DFT results

compound	symmetry	theory	remark	result	observed
Ta3Ni	P4/mmm, tetragonal	PET-OMat-S (machine-learned potential)	-	frequency of the lowest Γ-point optical mode (negative values denote imaginary frequencies) 90.08 cm⁻¹	-
ZnxCd1−xSe (x = 0.0625)/Zn0.5625Cd0.3125Mg0.125Se heterojunction on InP(001)	-	HSE06+SOC	-	conduction band discontinuity ΔE_c (positive if higher in Zn0.5625Cd0.3125Mg0.125Se) 0.509 eV; valence band discontinuity ΔE_v (positive if higher in Zn0.0625Cd0.9375Se) 0.131 eV; calculated band gap of Zn0.0625Cd0.9375Se 1.36 eV; calculated band gap of Zn0.5625Cd0.3125Mg0.125Se 2.00 eV	-
Nb3Ta	Fm-3m, cubic	GGA-PBEsol	doubtful: two programs disagree under PBEsol	λ_e-ph 1.187	-
La3Pd4Si4	Immm	r²SCAN	-	spectral extent of optical hyperbolicity 0.00 eV; interband ε_2 averaged over 800–2500 nm 33	-
Sc3Ru4Al	Pmmm, orthorhombic	r²SCAN	-	bulk modulus K 164 GPa	-
wurtzite CdTe	P63mc	r²SCAN and r²SCAN+rVV10	-	ε(0) 10.1	CdTe (zincblende, F-43m): static permittivity 10.4 (300 K)
amorphous Al95Hf5 oxide	-	r²SCAN+rVV10	a learned potential made the glass	Born effective charge averaged over Al atoms 2.79 e; Born effective charge averaged over Hf atoms 4.38 e; Born effective charge averaged over O atoms -1.88 e	-
Cu5(NH3)4(CN)6	P21/c	r²SCAN+rVV10	-	elastic constant C11 27.4 GPa; elastic constant C12 35.2 GPa; elastic constant C13 23.8 GPa; elastic constant C22 111 GPa; elastic constant C23 45.9 GPa; elastic constant C33 35.6 GPa	-